{"formula": "hexagonal Be3Pt2Sc", "sg": "#191", "xc": "r2SCAN", "unit cell volume (6 atoms) [Å³]": 79.68}
{"formula": "trigonal TiSeTe", "sg": "#164", "xc": "r²SCAN+rVV10", "unit cell volume (6 atoms) [Å³]": 147.7}
{"formula": "monoclinic Au2Ag2Nb", "sg": "#8", "xc": "HSE06", "unit cell volume [Å³]": 173.2, "number of formula units Z": 2, "volume per atom [Å³]": 17.32}
{"formula": "cubic GdRbFr2Cl6", "sg": "#225", "xc": "r²SCAN+rVV10", "unit cell volume [Å³]": 1479, "number of atoms in the cell": 40, "volume per atom [Å³]": 36.97}
{"formula": "orthorhombic Ni7PdPtMn3", "sg": "#47", "xc": "SOGGA", "unit cell volume (12 atoms) [Å³]": 138.7}
{"formula": "orthorhombic NbZr2N3", "sg": "#71", "xc": "PET-OMat-S (machine-learned potential)", "unit cell volume (12 atoms) [Å³]": 141.0, "volume per atom [Å³]": 11.75}
{"formula": "tetragonal Nb2ScKO6", "sg": "#121", "xc": "MACE-MPA-0 (machine-learned potential)", "unit cell volume (Z = 2) [Å³]": 250.5}
{"formula": "calcite-type cadmium(II) carbonate", "xc": "PET-MAD-S 1.6 (machine-learned potential)", "unit cell volume (hexagonal axes, Z = 6) [Å³]": 344.7}
{"formula": "Li2RhIn", "sg": "F-43m", "xc": "PET-OMAD-S (machine-learned potential)", "unit cell volume (Z = 4) [Å³]": 241.3}
{"formula": "cubic AuAgSb", "sg": "#216", "xc": "r2SCAN", "unit cell volume [Å³]": 272.6, "number of atoms in the cell": 12}
{"formula": "tetragonal AgNb8", "sg": "#139", "xc": "PBEsol", "unit cell volume [Å³]": 315.1, "number of atoms in the cell": 18}
{"formula": "RhPt2Al4", "sg": "R-3m", "xc": "optPBE-vdW", "unit cell volume (hexagonal axes, 21 atoms) [Å³]": 326.3, "volume per atom [Å³]": 15.54}
{"formula": "rhombohedral V10Ti3O16", "sg": "#166", "xc": "r²SCAN+U", "unit cell volume (hexagonal axes) [Å³]": 936.1, "number of atoms in the cell": 87}
{"formula": "cubic EuK2IO6", "sg": "#225", "xc": "r2SCAN", "unit cell volume (Z = 4) [Å³]": 577.2, "volume per atom [Å³]": 14.43}
{"formula": "wurtzite CdS", "sg": "P63mc", "xc": "MACE-MPA-0 (machine-learned potential)", "unit cell volume (Z = 2) [Å³]": 105.3, "volume per atom [Å³]": 26.32}
{"formula": "rhombohedral Pb3Ba3KCl13", "sg": "#146", "xc": "r2SCAN", "unit cell volume (hexagonal axes, Z = 3) [Å³]": 1972}